formula	symmetry	theory	density [g/cm³]	energy above competing phases [meV/atom]	cohesive energy [eV/atom]
rubidium titanium fluoride RbTiF5	Pmma	r2SCAN meta-GGA	3.53	45	4.96